First-principles data

| Formula | Symmetry | Functional | Result |
|---|---|---|---|
| SrMgPdAg | R3m | DFT-PBEsol | conventional cell volume (hexagonal axes, 12 atoms) 286.1 Å³ |
| tetragonal Nb<sub>5</sub>Fe<sub>4</sub>Si<sub>4</sub> | I4/m, no. 87 | DFT-PBE | unit-cell volume (Z = 2) 364.5 Å³ |
| triclinic CuVF<sub>8</sub> | P-1, no. 2 | r2SCAN+U | volume of the conventional unit cell (10 atoms) 126.0 Å³; volume per atom 12.60 Å³ |
| monoclinic Ag<sub>2</sub>AuCu<sub>2</sub> | Cm, no. 8 | PET-OMAD-S (machine-learned potential) | unit cell volume 146.6 Å³; number of formula units Z 2; volume per atom 14.66 Å³ |
| cubic TlYbBr<sub>3</sub> | Pm-3m, no. 221 | WC | cell volume (5 atoms) 174.1 Å³ |
| tetragonal Pb<sub>2</sub>TeS | P4/mmm, no. 123 | DFT-PBEsol | volume of the conventional unit cell 119.2 Å³; number of formula units Z 1; volume per atom 29.80 Å³ |
| tetragonal ZrRh<sub>2</sub>Ga | I4/mmm, no. 139 | HISS | cell volume V (Z = 2) 122.1 Å³ |
| Sn5Si2C7 | R3m | r2SCAN+rVV10 | unit cell volume (hexagonal axes, Z = 3) 602.2 Å³ |
| trigonal CaVZnF<sub>6</sub> | P312, no. 149 | DFT-r2SCAN | unit-cell volume (Z = 1) 118.9 Å³; volume per atom 13.22 Å³ |
| monoclinic BeFeGaO<sub>4</sub> | P2<sub>1</sub>/m, no. 11 | r2SCAN+U | cell volume 160.7 Å³; number of formula units Z 2; volume per atom 11.48 Å³ |
| AgTiS2 | P-3m1 | WC | unit cell volume 67.44 Å³; number of atoms in the cell 4 |
| SnGeS2Se2 | C2/m | rev-vdW-DF2 | cell volume 280.2 Å³; number of formula units Z 2 |